First-principles data

compound & theory & G_VRH [GPa] & Hill-averaged Young's modulus [GPa] & elastic stiffness constant C11 [GPa] & elastic stiffness constant C12 [GPa] & elastic stiffness constant C44 [GPa] & maximum phonon frequency at Γ (simulation cell) [cm^-1] & expt. \\
\hline
rock-salt KF & LDA & 21.16 & 54.75 & 97.84 & 17.48 & 13.36 & 230.7 & shear modulus 16 GPa, Young's modulus 42.58 GPa (NaCl structure, polycrystal, 298 K, Voigt-Reuss-Hill average of single-crystal constants, from single-crystal elastic constants), C11 65.6 GPa (single crystal, 300 K), C12 14.9 GPa (rock salt, single crystal), C44 12.5 GPa (single crystal, 300 K) \\